First-principles data

When MgSi16O32 in P2/m is calculated with r²SCAN, the vib. entropy (50 K) is 78 J/(mol K), the vib. entropy (100 K) is 216 J/(mol K), the vib. entropy (200 K) is 500 J/(mol K), the vib. entropy (298 K) is 755 J/(mol K), the vib. entropy (600 K) is 1377 J/(mol K) and the vib. entropy (1000 K) is 1931 J/(mol K).
We ran r2SCAN+rVV10 on InSbTe3 in R3m and found that its vib. entropy (50 K) is 49.5 J/(mol K), its vib. entropy (100 K) is 112.5 J/(mol K), its vib. entropy (200 K) is 192.0 J/(mol K), its vib. entropy (298 K) is 240.0 J/(mol K), its vib. entropy (600 K) is 326.5 J/(mol K) and its vib. entropy (1000 K) is 390.0 J/(mol K).
When FeRb3O3 in C2/m is calculated with r2SCAN+U, the vib. entropy (50 K) is 36.4 J/(mol K), the vib. entropy (100 K) is 93.1 J/(mol K), the vib. entropy (200 K) is 177.1 J/(mol K), the vib. entropy (298 K) is 235.9 J/(mol K), the vib. entropy (600 K) is 349.3 J/(mol K) and the vib. entropy (1000 K) is 436.8 J/(mol K).
We ran r²SCAN on Li3BO3 (lithium orthoborate) in P21/c and found that its vib. entropy (50 K) is 2.1 J/(mol K), its vib. entropy (100 K) is 13.3 J/(mol K), its vib. entropy (200 K) is 49.7 J/(mol K), its vib. entropy (298 K) is 87.5 J/(mol K), its vib. entropy (600 K) is 179.9 J/(mol K) and its vib. entropy (1000 K) is 261.1 J/(mol K).